DFT results

Fd-3m LiGa(111) on P-6m2 GaSe(0001) by r²SCAN+rVV10 (remark: this method failed a lab check: work of separation) => work of separation W_sep 0.35 J/m2
P4/mmm MnIr(112) deposited on Pm-3m SrTiO3(110) by r²SCAN+rVV10 (remark: this method failed a lab check: work of separation) => work of separation W_sep 1.72 J/m2
P63/mmc Hf2S(0001) deposited on R-3m GeSb2Te4(0001) by r²SCAN+rVV10 (remark: this method failed a lab check: work of separation) => work of separation W_sep 2.38 J/m2
P6/mmm TaB2(10-12) on I4/mmm Ba2ZrS4(001) by r²SCAN+rVV10 (remark: this method failed a lab check: work of separation) => work of separation W_sep 1.60 J/m2
Zr-terminated SrZrO3(010) covered by Cu(001) by r²SCAN+rVV10 (remark: this method failed a lab check: a work of adhesion's change between two substrates) => work of separation W_sep 1.25 J/m2, effective work of adhesion min(W_sep, 2γ_metal) 1.25 J/m2, contact angle θ 112 °
P-3m1 Hf2N2S(01-11) on P-1 CaGe2O5(10-1) by r²SCAN+rVV10 => work of separation W_sep 1.69 J/m2, shortest nearest-neighbor distance across the interface 1.82 angstrom, interface dipole (ID) -0.577 eV
P-6m2 WN(10-10) deposited on Fd-3m LuRh2(110) by r²SCAN+rVV10 => work of separation W_sep 3.13 J/m2, shortest nearest-neighbor distance across the interface 2.02 angstrom, interfacial contact potential 1.48 eV
I41/amd Sn(101) deposited on I4/mcm Mo2B(101), lattice match 3 by r²SCAN+rVV10 => work of separation W_sep 2.95 J/m2, shortest nearest-neighbor distance across the interface 2.44 angstrom, interfacial contact potential -0.00555 eV
C2/c Ta2O5(100) deposited on P-3m1 CaMg2As2(0001) by r²SCAN+rVV10 => work of separation W_sep 1.23 J/m2, shortest nearest-neighbor distance across the interface 1.98 angstrom, interface dipole (ID) 0.82 eV
P4/nmm BiOF(001) deposited on P-4m2 CdZnTe2(100) [zincblende (110)] by r²SCAN+rVV10 => work of separation W_sep 0.31 J/m2, shortest nearest-neighbor distance across the interface 2.43 angstrom, interface dipole (ID) -0.57 eV
P6/mmm YbSi2(11-20) deposited on P-3m1 MgI2(0001) by r²SCAN+rVV10 (remark: this method failed a lab check: work of separation) => work of separation W_sep 0.321 J/m2
R-3m Ba2NF(10-11) deposited on Cmce P(010) by r²SCAN+rVV10 => work of separation W_sep 0.53 J/m2, shortest nearest-neighbor distance across the interface 3.25 angstrom
Fm-3m ErAs(100) deposited on Im-3m W(110), lattice match 3 by r²SCAN+rVV10 => work of separation W_sep 2.54 J/m2, shortest nearest-neighbor distance across the interface 2.58 angstrom, interfacial contact potential -0.897 eV
Fd-3m YRh2(111) on P63/mmc SrAgP(10-10) by r²SCAN+rVV10 (remark: this method failed a lab check: work of separation) => work of separation W_sep 2.28 J/m2
Pm-3m CsPbBr3(110) deposited on P63/mmc MoSe2(0001) by r²SCAN+rVV10 => work of separation W_sep 0.184 J/m2, shortest nearest-neighbor distance across the interface 3.41 angstrom, interface dipole (ID) 0.112 eV
P3221 CaIr2P2(10-10) on Fm-3m PbSe(100) by r²SCAN+rVV10 => work of separation W_sep 1.04 J/m2, shortest nearest-neighbor distance across the interface 2.45 angstrom